We ran r2SCAN+rVV10 on C3H2N6O2 in P212121 and found that its formation enthalpy is 0.18 eV atom⁻¹.
We ran r²SCAN on SnCoZr in P-62m and found that its calculated band gap is 0.00 eV.